Simulation summary

According to PBEsol, HfAu in P4/mmm has an atomic volume of 18.7 Å^3/atom.
According to r2SCAN, silver metavanadate in P2$_1$/m has an elastic stiffness constant C$_{46}$ of -2.7 GPa.
According to HSE06 + SOC, conduction electrons in KMgSb in P4/nmm has a maximum power factor divided by relaxation time at 300 K of 13 ×10¹⁰ W/(m K² s), a maximum power factor divided by relaxation time at 600 K of 45 ×10¹⁰ W/(m K² s) and a maximum power factor divided by relaxation time at 900 K of 86 ×10¹⁰ W/(m K² s).
According to r2SCAN+U, MgNiMnO(PO4)2 in Pnma has a saturation magnetisation μ_0M_s of 0.077 T.
At the r2SCAN level, a neutral interstitial N atom in ZrPS in C2/m (30-atom host supercell, chemical potentials taken from the elemental phases) (remark: doubtful) shows an energy of formation of 0.33 eV.
At the r2SCAN+rVV10 shifted to the HSE06 gap level, LaSb$_3$Se$_6$ in P2$_1$/m shows a RI at 589 nm (29° from the c axis) of 3.91, a real part of the refractive index at 589 nm with the electric field 43° off the a axis of 4.16 and a refractive index along the b axis at 589 nm of 4.46.
At the r2SCAN+rVV10 with independent particles and HSE06's gap, at long wavelengths level, elpasolite cesium sodium yttrium fluoride (gap: HSE06, wavelength: 193, thickness: 500) shows a static refractive index in the independent-particle approximation of 1.51 and a Δn(ω→0) in the IPA of 0.000.
According to r2SCAN, Ti$_5$Fe$_4$Ni in P4/mmm (remark: metallic, and in good metals electrons carry most of the heat) has a B/G ratio of 1.64, a longitudinal sound velocity v$_L$ of 5.86 km s⁻¹, a v$_t$ of 3.40 km s⁻¹, a Debye velocity of 3.77 km s⁻¹, a Debye temperature of 476 K and an amorphous limit of the lattice thermal conductivity of 1.3 W/(m·K).
At the r2SCAN level, Ca$_{19}$Ag$_8$N$_7$ in Fm$\bar{3}$m shows a modulus of rigidity of 22.0 GPa, a modulus of elasticity of 57.2 GPa, a Poisson's ratio σ of 0.30, a density ρ of 3.77 g/cm3, a K of 47.7 GPa and a universal elastic anisotropy index of 0.18.
According to r2SCAN, SrCu$_3$ in P6$_3$/mmc has a 3d-projected electron count per Cu site in the occupied bands of 9.8 and a barycentre of the filled part of the Cu 3d band referenced to the Fermi energy of -2.97 eV.
At the r2SCAN level, EuMgZn in P$\bar{6}$2m shows a net magnetic moment μ of 2.60 μ_B/atom.
According to r2SCAN and r2SCAN+rVV10, Mg$_2$P$_2$Se$_6$ in R$\bar{3}$ has an ε$_∞$ of 6.05, a lattice contribution to the static dielectric constant of 2.61, an index of refraction of 2.46, an optical birefringence of 0.448, a sub-bandgap reflectance of 0.178 and an electronic polarizability of 35.8 Å³ per formula unit.
At the r2SCAN level, Sc$_3$NiPd$_2$ in P4/mmm shows an unscreened Drude plasma energy of 6.26 eV, a lowest plasmon energy ħω_pl of 11.34 eV, a −Re(ε)/Im(ε) at a wavelength of 633 nm of 0.47, a solar absorptance α$_s$ (opaque) of 39 %, a daylight transmission at 10 nm thickness of 52 % and a spectral width of the indefinite-permittivity range of 0.00 eV.
At the r2SCAN level, V2Mo13 in P-1 shows a ⟨q$_{Bader}$⟩(V) of 0.74 e and a ⟨q$_{Bader}$⟩(Mo) of -0.11 e.
According to r2SCAN, LaMg2Sn2 in P4/mmm has a Drude plasma energy ħΩ_p of 4.01 eV, a √⟨v_F²⟩ of 6.48 ×10⁵ m/s, a figure of merit ρ$_{0λ}$ of 21.2 ×10⁻¹⁶ Ω m², a minimum plasma energy ħω_p of 3.59 eV, a largest intraband plasma frequency of 4.75 eV and a figure of merit ρλ along the optimal transport axis of 16.0 ×10⁻¹⁶ Ω m².
According to r2SCAN, ordered ScPt$_2$Ga$_{0.5}$Al$_{0.5}$ in Amm2 has a calculated band gap including spin-orbit coupling of 0.00 eV.